Simulation summary

- Cd₆O₈Rh (Fm3̄m): DFT-r2SCAN imaginary dielectric function ε2 (interband only) at 0.5 eV 1.8, imaginary dielectric function ε2 (interband only) at 0.75 eV 0.45, imaginary dielectric function ε2 (interband only) at 1 eV 0.24, imaginary dielectric function ε2 (interband only) at 1.25 eV 1.4, imaginary dielectric function ε2 (interband only) at 1.5 eV 1.5, imaginary dielectric function ε2 (interband only) at 2 eV 1.3
- Ge₂NdPd (Cmcm): DFT-r2SCAN imaginary dielectric function ε2 (interband only) at 3 eV 12, imaginary dielectric function ε2 (interband only) at 5 eV 8.5
- C₂In₃Y₉ (P3̄m1): DFT-r2SCAN imaginary dielectric function ε2 (interband only) at 0.5 eV 23, imaginary dielectric function ε2 (interband only) at 0.75 eV 15, imaginary dielectric function ε2 (interband only) at 1 eV 19, imaginary dielectric function ε2 (interband only) at 1.25 eV 22, imaginary dielectric function ε2 (interband only) at 1.5 eV 19, imaginary dielectric function ε2 (interband only) at 2 eV 17
- Cu₂RuZn₅ (I4/mmm): DFT-r2SCAN imaginary dielectric function ε2 (interband only) at 0.5 eV 72, imaginary dielectric function ε2 (interband only) at 0.75 eV 35, imaginary dielectric function ε2 (interband only) at 1 eV 28, imaginary dielectric function ε2 (interband only) at 1.25 eV 24, imaginary dielectric function ε2 (interband only) at 1.5 eV 18, imaginary dielectric function ε2 (interband only) at 2 eV 18
- CuIrZn₂ (I4/mmm): DFT-r2SCAN imaginary dielectric function ε2 (interband only) at 3 eV 9.3, imaginary dielectric function ε2 (interband only) at 5 eV 8.0
- AgBaInPd (R3m): DFT-r2SCAN imaginary dielectric function ε2 (interband only) at 0.5 eV 67, imaginary dielectric function ε2 (interband only) at 0.75 eV 32, imaginary dielectric function ε2 (interband only) at 1 eV 16, imaginary dielectric function ε2 (interband only) at 1.25 eV 10, imaginary dielectric function ε2 (interband only) at 1.5 eV 7.1, imaginary dielectric function ε2 (interband only) at 2 eV 6.1
- CaNiAl3 (Pnma): DFT-r2SCAN imaginary dielectric function ε2 (interband only) at 3 eV 16, imaginary dielectric function ε2 (interband only) at 5 eV 7.1
- ORhZr₃ (Cmcm): DFT-r2SCAN imaginary dielectric function ε2 (interband only) at 0.5 eV 57, imaginary dielectric function ε2 (interband only) at 0.75 eV 40, imaginary dielectric function ε2 (interband only) at 1 eV 36, imaginary dielectric function ε2 (interband only) at 1.25 eV 30, imaginary dielectric function ε2 (interband only) at 1.5 eV 28, imaginary dielectric function ε2 (interband only) at 2 eV 19
- La₂Pd₂Sn (P4/mbm): DFT-r2SCAN imaginary dielectric function ε2 (interband only) at 0.5 eV 81, imaginary dielectric function ε2 (interband only) at 0.75 eV 32, imaginary dielectric function ε2 (interband only) at 1 eV 30, imaginary dielectric function ε2 (interband only) at 1.25 eV 25, imaginary dielectric function ε2 (interband only) at 1.5 eV 20, imaginary dielectric function ε2 (interband only) at 2 eV 12
- Sr2Pd4Al3 (Cmce): DFT-r2SCAN imaginary dielectric function ε2 (interband only) at 0.5 eV 99, imaginary dielectric function ε2 (interband only) at 0.75 eV 62, imaginary dielectric function ε2 (interband only) at 1 eV 33, imaginary dielectric function ε2 (interband only) at 1.25 eV 23, imaginary dielectric function ε2 (interband only) at 1.5 eV 19, imaginary dielectric function ε2 (interband only) at 2 eV 12
- Ru₂Th₂Tl (Cmmm): DFT-r2SCAN imaginary dielectric function ε2 (interband only) at 3 eV 19, imaginary dielectric function ε2 (interband only) at 5 eV 12
- BiPt₉Y₂ (P4/mmm): DFT-r2SCAN imaginary dielectric function ε2 (interband only) at 0.5 eV 34, imaginary dielectric function ε2 (interband only) at 0.75 eV 45, imaginary dielectric function ε2 (interband only) at 1 eV 35, imaginary dielectric function ε2 (interband only) at 1.25 eV 31, imaginary dielectric function ε2 (interband only) at 1.5 eV 28, imaginary dielectric function ε2 (interband only) at 2 eV 26
- AsSe₃Y₄ (I4/mmm): DFT-r2SCAN imaginary dielectric function ε2 (interband only) at 0.5 eV 44, imaginary dielectric function ε2 (interband only) at 0.75 eV 8.1, imaginary dielectric function ε2 (interband only) at 1 eV 3.0, imaginary dielectric function ε2 (interband only) at 1.25 eV 1.7, imaginary dielectric function ε2 (interband only) at 1.5 eV 1.3, imaginary dielectric function ε2 (interband only) at 2 eV 1.1
- In₂Pt₉Ta (P4/mmm): DFT-r2SCAN imaginary dielectric function ε2 (interband only) at 0.5 eV 22, imaginary dielectric function ε2 (interband only) at 0.75 eV 31, imaginary dielectric function ε2 (interband only) at 1 eV 33, imaginary dielectric function ε2 (interband only) at 1.25 eV 33, imaginary dielectric function ε2 (interband only) at 1.5 eV 40, imaginary dielectric function ε2 (interband only) at 2 eV 40
- GeRh₂ (Pnma): DFT-r2SCAN imaginary dielectric function ε2 (interband only) at 0.5 eV 69, imaginary dielectric function ε2 (interband only) at 0.75 eV 44, imaginary dielectric function ε2 (interband only) at 1 eV 45, imaginary dielectric function ε2 (interband only) at 1.25 eV 42, imaginary dielectric function ε2 (interband only) at 1.5 eV 36, imaginary dielectric function ε2 (interband only) at 2 eV 23
- Y2Sc3Si4 (P21/c): DFT-r2SCAN imaginary dielectric function ε2 (interband only) at 3 eV 11, imaginary dielectric function ε2 (interband only) at 5 eV 10
- Ba2RhZrO6 (Fm-3m): DFT-r2SCAN imaginary dielectric function ε2 (interband only) at 0.5 eV 0.95, imaginary dielectric function ε2 (interband only) at 0.75 eV 0.19, imaginary dielectric function ε2 (interband only) at 1 eV 0.05, imaginary dielectric function ε2 (interband only) at 1.25 eV 0.04, imaginary dielectric function ε2 (interband only) at 1.5 eV 0.15, imaginary dielectric function ε2 (interband only) at 2 eV 1.4
- BiPt₂Te (P6̄m2): DFT-r2SCAN imaginary dielectric function ε2 (interband only) at 3 eV 8.8, imaginary dielectric function ε2 (interband only) at 5 eV 8.2
- SrRh2Sn2 (P4/nmm): DFT-r2SCAN imaginary dielectric function ε2 (interband only) at 0.5 eV 99, imaginary dielectric function ε2 (interband only) at 0.75 eV 50, imaginary dielectric function ε2 (interband only) at 1 eV 38, imaginary dielectric function ε2 (interband only) at 1.25 eV 29, imaginary dielectric function ε2 (interband only) at 1.5 eV 19, imaginary dielectric function ε2 (interband only) at 2 eV 12
- Mg2Pd6Au (P42/mnm): DFT-r2SCAN imaginary dielectric function ε2 (interband only) at 0.5 eV 72, imaginary dielectric function ε2 (interband only) at 0.75 eV 58, imaginary dielectric function ε2 (interband only) at 1 eV 44, imaginary dielectric function ε2 (interband only) at 1.25 eV 34, imaginary dielectric function ε2 (interband only) at 1.5 eV 26, imaginary dielectric function ε2 (interband only) at 2 eV 18
- FeSb₂Tm₆ (P6̄2m): r2SCAN+rVV10 imaginary dielectric function ε2 (interband only) at 3 eV 13, imaginary dielectric function ε2 (interband only) at 5 eV 8.4
- Ir₃Ru₅ (Pmm2): DFT-r2SCAN imaginary dielectric function ε2 (interband only) at 3 eV 32, imaginary dielectric function ε2 (interband only) at 5 eV 8.8
- Al₂NiTb (Cmcm): DFT-r2SCAN imaginary dielectric function ε2 (interband only) at 3 eV 11, imaginary dielectric function ε2 (interband only) at 5 eV 9.1
- Mo₂NbTi₂ (R3̄m): DFT-r2SCAN imaginary dielectric function ε2 (interband only) at 3 eV 22, imaginary dielectric function ε2 (interband only) at 5 eV 12